r2SCAN+rVV10, with independent particles run on Ag₂₅Bi₃O₁₈ (P3̄), gap: own, wavelength: 248, period: 100, width: 30, height: 150 finished: n_film(248 nm) = 1.97, 248 nm k value of the film = 1.58
r2SCAN, with independent particles run on AgHgAsO₄ (Fdd2), gap: own, wavelength: 248, period: 100, width: 30, height: 150 finished: n_film(248 nm) = 2.06, 248 nm k value of the film = 0.58